Task: estimate the r2SCAN result for a-In₂O₃–SnO₂–SiO₂ (21.2 mol% In₂O₃, 42.4 mol% SnO₂, 36.4 mol% SiO₂) (remark: a learned potential made the glass).
Answer: low-frequency dielectric constant 12.2

Q: What does r2SCAN give for Zn₂InPN₄ in Pmn2₁?
A: The total (electronic + ionic) dielectric constant is 10.8.

Q: What does r2SCAN give for Cd6GeO8 in Fm-3m?
A: The E_above_hull is 22 meV atom⁻¹, the E_coh is 3.58 eV/atom and the ρ is 7.31 g/cc.

Q: What does r2SCAN+rVV10 give for Ba₂Ta₂S₇ in C2/m?
A: The EFG Vzz (Ba) is -9.16 ×10²¹ V/m², the EFG asymmetry parameter η at the Ba site is 0.21, the magnitude of the Ba quadrupole coupling constant is 52.3 MHz, the highest zero-field quadrupole resonance frequency of the Ba nuclei is 26.3 MHz, the EFG Vzz (Ta) is 12.4 ×10²¹ V/m² and the EFG asymmetry parameter η at the Ta site is 0.46.

Task: estimate the r2SCAN+rVV10 result for LaAgMgTe3 in P21/m.
Answer: centroid of the occupied Te 5s PDOS (E_VBM = 0) -10.79 eV, Te 5p orbital occupancy per atom 4.8 and centroid of the occupied Te 5p PDOS (E_VBM = 0) -2.26 eV

Q: What does r2SCAN give for Hf₂Ge in I4/mcm?
A: The pressure derivative of the highest mode frequency is 3.2 cm-1/GPa, the −∂ln ν/∂ln V for the topmost phonon mode is 1.83, the lowest Grüneisen parameter among modes from 50 cm-1 upward is 1.2 and the incompressibility is 141 GPa.

Task: estimate the PBE0 result for Si on La's site next to Si on La's site in hexagonal La2O3 in P-3m1.
Answer: (3+/2+) defect level above the top of the valence band 1.06 eV and (2+/0) defect level above the top of the valence band 4.65 eV

Q: What does r2SCAN give for BaCuCmS₃ in Cmcm?
A: The density of states effective mass for electrons is 0.68 m_e, the conduction band effective density of states Nc at 300 K is 1.4e+19 cm⁻³, the ΔE to next CB (same spin) is 0.48 eV, the hole effective mass is 1.4 m_e, the density-of-states mass md* for holes is 1.5 m_e and the VB effective density of states at 300 K is 4.5e+19 cm⁻³.

Task: estimate the r2SCAN+SOC result for C₁₀H₁₄B₂CdCl₄N₂O₄ in P1̄.
Answer: spin-orbit-induced spin splitting in the valence band 0.00 meV, spin-splitting coefficient αVB 0.00 eV Å, spin splitting ΔCB 0.00 meV and conduction band spin splitting parameter αc 0.00 eV Å

Q: What does r2SCAN give for the (110) face of La₃PI₃ in I4₁32 (remark: on the LaI side of (110), next to La)?
A: The r2SCAN dissociative adsorption energy of H₂ (adjacent fragments) is -2.36 eV.

Q: What does r2SCAN give for V₃Ni₂N in P4₁32?
A: The theoretical band-gap energy is 0.00 eV.

Q: What does HSE12+SOC give for NiAl₂ in Fm3̄m?
A: The theoretical band-gap energy is 0.00 eV.

Q: What does DD-RSH-CAM give for a selenium-site vacancy in Zn₃Se₂S in Cc (at (0.38, 0.25, 0.63), Wyckoff 4a) (remark: further charges may be stable)?
A: The (2+/0) defect level above the top of the valence band is 1.81 eV and the (2+/0) defect level below the bottom of the conduction band is 1.50 eV.

Q: What does HSEsol give for Rb2O8IBr in I-4m2 (at 2.5 GPa)?
A: The theoretical band-gap energy is 4.61 eV.

Task: estimate the r2SCAN result for RhCuZnGa in Pmmm.
Answer: hyperbolic window width 0.00 eV and average interband ε₂ between 800 and 2500 nm 23

Task: estimate the r2SCAN+U result for Cr(SO₄)F in P1̄ (evaluated at temperature T = 300 K).
Answer: cubic-to-harmonic force ratio in percent at classical thermal displacements 13, percentage contribution of four-phonon processes to the scattering of heat-carrying phonons 26 and percentage contribution of tunneling to thermal conductivity 6